DFT results

r2SCAN meta-GGA predicts that Zn₂PdHf (space group F4̄3m, No. 216) has a 5d-projected local density of states at the Fermi level per eV per hafnium atom of 0.96, a 4d-projected local density of states at the Fermi level per eV per palladium atom of 0.15 and a 3d-projected local density of states at the Fermi level per eV per zinc atom of 0.014.

r2SCAN meta-GGA predicts that Sn₂La₂O₇(1 1 1) surface (space group Fd3̄m, No. 227) (remark: may be polar) has a specific surface energy of 1.5 J/m².

DFT (PBEsol) predicts that a neutral U monovacancy (V_{U}) in UCs₂O₂Cl₄ (space group C2/m, No. 12) (36-atom cell) has a mean outward NN displacement Δr around the defect of -1.523 Å and a maximum change in position of a host atom of 1.619 Å.

r2SCAN meta-GGA gives Li₄Ge₃SiO₁₀ (space group P1, No. 1) an atomic volume of 12 Å^3/atom.